First-principles data

r2SCAN+rVV10 predicts that ZrSbAs (space group P4/mmm, tetragonal) has a net magnetic moment of 0.00 μB per formula unit.
DFT (r2SCAN) predicts that GaBP2O8 (space group P3221) has a magnetic moment of 0.00 μB per formula unit.
r2SCAN+rVV10 gives InZrSbO6 (space group P6322) a net moment per formula unit of 0.00 μB.
DFT-LDA predicts that O3-NaTiO$_2$ has a total magnetic moment of 0.00 μB per formula unit.